Calculated properties

tetragonal ordered AgIn0.5Al0.5 [P4/mmm, tetragonal] was studied in DFT (r2SCAN), where its energy above the convex hull equals 74 meV atom⁻¹, its energy of cohesion equals 2.91 eV atom⁻¹, its density of states at the Fermi energy equals 0.29 per eV per atom, its unrenormalized Sommerfeld coefficient γ0 equals 1.34 mJ/(mol K²) and its calculated density equals 7.99 g/cc.
orthorhombic Ga4Au4La3 [Immm, orthorhombic] was studied in DFT (r2SCAN), where its energy above the convex hull equals 32 meV atom⁻¹, its energy of cohesion equals 4.16 eV atom⁻¹, its density of states at the Fermi energy equals 0.63 per eV per atom, its unrenormalized Sommerfeld coefficient γ0 equals 16.3 mJ/(mol K²), its calculated density equals 9.80 g/cc and its energy of formation including the spin-orbit interaction equals -0.835 eV atom⁻¹.